r²SCAN+rVV10 predicts that Al6Ge5 [R-3c, #167] has a volume per atom of 20 Å^3/atom.
r²SCAN+rVV10 predicts that 4H-SnS2 [P63mc] has a volume per atom of 23 Å^3/atom.
r²SCAN+U predicts that Mn16O3SeF24 [I222] has a volume per atom of 13 Å^3/atom.
r²SCAN+U predicts that KCdNpCl6 [P-31c, #163] has a volume per atom of 32 Å^3/atom.